Calculated properties

We ran optB88-vdW on TaMoS4 (tantalum molybdenum sulfide) (#6) and found that its unit cell volume (Z = 1) is 113.9 Å³.
We ran r2SCAN on CuAg4 (C2/m) and found that its unit cell volume is 322.6 Å³ and its number of formula units Z is 4.
We ran r2SCAN+rVV10 on YSbAt6 (#5) and found that its unit cell volume (Z = 2) is 717.6 Å³.
We ran r2SCAN+rVV10 on intermetallic TaMoNiAl (#216) and found that its unit cell volume is 232.6 Å³ and its number of atoms in the cell is 16.
We ran r2SCAN+rVV10 on MoSe2 (C2/m) and found that its unit cell volume is 253.3 Å³, its number of formula units Z is 4 and its volume per atom is 21.11 Å³.
We ran PBE on SiGeO4 (P63mc) and found that its unit cell volume is 235.3 Å³ and its number of atoms in the cell is 12.
When Ca3RhBi3 (P21/m) is calculated with r2SCAN+rVV10, the unit cell volume (Z = 2) is 415.9 Å³.
We ran PBEsol on HfZr2GeO8 (P2/m) and found that its unit cell volume is 142.0 Å³ and its number of atoms in the cell is 12.
We ran r2SCAN on intermetallic Ca5CuAg4 (#123) and found that its unit cell volume is 244.1 Å³, its number of formula units Z is 1 and its volume per atom is 24.41 Å³.
When intermetallic ZrTaZn (#74) is calculated with HSE06, the unit cell volume (Z = 4) is 226.1 Å³ and the volume per atom is 18.84 Å³.
We ran PBEsol on InGaAsSb (Pmm2) and found that its unit cell volume is 113.6 Å³ and its number of formula units Z is 1.
We ran LDA on intermetallic Nb4Ru5Pt (#12) and found that its unit cell volume (Z = 2) is 300.4 Å³.
When Sr2PbC3O9 (#5) is calculated with r2SCAN, the unit cell volume (30 atoms) is 425.9 Å³.
When hcp Zr is calculated with PBEsol, the unit cell volume is 44.98 Å³ and the number of atoms in the cell is 2.
We ran PBEsol on GeSi2O6 (#15) and found that its unit cell volume (Z = 4) is 516.2 Å³ and its volume per atom is 14.34 Å³.
We ran PBEsol on ScLaO3 (scandium lanthanum oxide) (#15) and found that its unit cell volume (Z = 8) is 524.8 Å³ and its volume per atom is 13.12 Å³.
We ran r2SCAN on ZnNi(CN)4 (#132) and found that its unit cell volume is 355.2 Å³, its number of atoms in the cell is 20 and its volume per atom is 17.76 Å³.
We ran r2SCAN+rVV10 on ZrMoSe2Te2 (#164) and found that its unit cell volume (12 atoms) is 305.7 Å³.
We ran r2SCAN on intermetallic Y3Zr (#221) and found that its unit cell volume is 119.3 Å³ and its number of atoms in the cell is 4.
We ran PET-MAD-S 1.6 (machine-learned potential) on CaAg2Sn2 (Fmmm) and found that its unit cell volume (Z = 4) is 490.7 Å³ and its volume per atom is 24.53 Å³.
When intermetallic MgRuIrSn (#216) is calculated with optB88-vdW, the unit cell volume (Z = 4) is 259.0 Å³.
When MgCdZn2Te4 (magnesium cadmium zinc telluride) (#121) is calculated with PET-OMAD-S (machine-learned potential), the unit cell volume (16 atoms) is 492.6 Å³.
We ran HSE06 on KCuS (potassium copper sulfide) (#63) and found that its unit cell volume (12 atoms) is 263.9 Å³.
When HfTiRhAg3 (P4mm) is calculated with SevenNet-l3i5 (machine-learned potential), the unit cell volume is 104.8 Å³, the number of formula units Z is 1 and the volume per atom is 17.47 Å³.